Simulation summary

| compound | space group | method | result |
|---|---|---|---|
| copper silicide (CuSi) | #71 | r2SCAN meta-GGA | unit cell volume 110.3 Å³; number of atoms in the cell 8; volume per atom 13.79 Å³ |
| rubidium sodium hydride (RbNa2H3) | #71 | HSE06 hybrid DFT | unit cell volume (12 atoms) 222.2 Å³; volume per atom 18.52 Å³ |
| vanadium nitride (V4N) | #221 | DFT (PBEsol) | unit cell volume 58.72 Å³; number of atoms in the cell 5 |
| ZrTa7 intermetallic | #123 | HSE06 hybrid DFT | unit cell volume (Z = 1) 149.2 Å³ |
| YZn2Ga intermetallic | #63 | r2SCAN meta-GGA | unit cell volume 302.1 Å³; number of atoms in the cell 16 |
| Pt2TeSCl4 | #1 | rev-vdW-DF2 | unit cell volume (Z = 1) 187.9 Å³ |
| beryllium palladium bromide (Be2PdBr6) | #14 | optB86b-vdW | unit cell volume (Z = 2) 472.0 Å³ |
| Pt4SiGe3 | #6 | MACE-MPA-0 (machine-learned potential) | unit cell volume (8 atoms) 130.9 Å³ |
| Ge9As | #156 | r2SCAN+rVV10 | unit cell volume 223.5 Å³; number of formula units Z 1 |
| α-PbO | #129 | rev-vdW-DF2 | unit cell volume (4 atoms) 88.99 Å³ |
| Cs2In6Ge3Te14 | P-3m1 | r2SCAN meta-GGA | unit cell volume (Z = 1) 981.5 Å³; volume per atom 39.26 Å³ |
| tungsten gallium chloride (WGaCl6) | #216 | DFT (PBEsol) | unit cell volume 842.1 Å³; number of formula units Z 4; volume per atom 26.31 Å³ |
| barium zirconium telluride (BaZrTe3) | #194 | SevenNet-0 (machine-learned potential) | unit cell volume 344.4 Å³; number of formula units Z 2 |
| strontium lead chromium oxide (SrPbCr2O8) | #119 | SCAN+rVV10 | unit cell volume 368.2 Å³; number of formula units Z 2 |
| Li2NbPO6 | R3 | DFT (PBE) | unit cell volume (hexagonal axes, Z = 3) 298.7 Å³ |
| BiSeI | #62 | r2SCAN+rVV10 | unit cell volume (12 atoms) 396.4 Å³ |
| Heusler SnFe2Ti | #225 | HSE06 hybrid DFT | unit cell volume 212.2 Å³; number of formula units Z 4; volume per atom 13.26 Å³ |
| calcium tin fluoride (CaSn3F8) | #206 | r2SCAN+rVV10 | unit cell volume (96 atoms) 1686 Å³; volume per atom 17.56 Å³ |
| NiIBr | #186 | r2SCAN+U+rVV10 | unit cell volume 160.4 Å³; number of formula units Z 2 |
| strontium zirconium tantalum oxide (Sr2ZrTaO6) | #123 | AM05 | unit cell volume (Z = 1) 135.9 Å³; volume per atom 13.59 Å³ |
| barium hafnium nitride (BaHfN2) | #129 | r2SCAN+rVV10 | unit cell volume 142.0 Å³; number of formula units Z 2; volume per atom 17.75 Å³ |
| Mg2Ni | Fm-3m | EAM (force field) | unit cell volume (Z = 4) 265.8 Å³; volume per atom 22.15 Å³ |
| barium bismuth fluoride (BaBiF6) | #166 | optB88-vdW | unit cell volume (hexagonal axes, Z = 3) 396.7 Å³ |
| zinc indium tin antimonide (ZnIn2SnSb4) | #121 | r2SCAN+rVV10 | unit cell volume (Z = 2) 525.8 Å³ |